Calculated properties

With r²SCAN + spin-orbit coupling, we obtain for hexagonal CaPdTe (#194) (remark: The undoped crystal's own electrons and holes change the coefficient by 10 μV/K or more up to 10¹⁸ per cm³ at 300 K, up to 10¹⁹ at 600 K and up to 10²⁰ at 900 K, and the second set's often at heavier doping and lower temperature too. Those values hang on the gap, and on giving electrons and holes the same relaxation time. r2SCAN usually makes a gap too narrow. HSE06 gives these bands a gap of 0.14 eV) an a-axis electrical conductivity per relaxation time σ/τ of the undoped material at 300 K of 0.63 ×10¹⁸ per Ω m s, an a-axis electrical conductivity per relaxation time σ/τ of the undoped material at 600 K of 2.4 ×10¹⁸ per Ω m s, an a-axis electrical conductivity per relaxation time σ/τ of the undoped material at 900 K of 6.3 ×10¹⁸ per Ω m s, a conductivity-to-relaxation-time ratio (undoped, c direction, 300 K) of 0.074 ×10¹⁸ per Ω m s, a conductivity-to-relaxation-time ratio (undoped, c direction, 600 K) of 0.38 ×10¹⁸ per Ω m s and a conductivity-to-relaxation-time ratio (undoped, c direction, 900 K) of 1.3 ×10¹⁸ per Ω m s.
With HSE06 + spin-orbit coupling, we obtain for Cu3PSe2S2 (Pmn21) an a-axis electrical conductivity per relaxation time σ/τ of the undoped material at 900 K of 0.0012 ×10¹⁸ per Ω m s, a conductivity-to-relaxation-time ratio (undoped, b direction, 900 K) of 0.00018 ×10¹⁸ per Ω m s and a conductivity-to-relaxation-time ratio (undoped, c direction, 900 K) of 0.00057 ×10¹⁸ per Ω m s.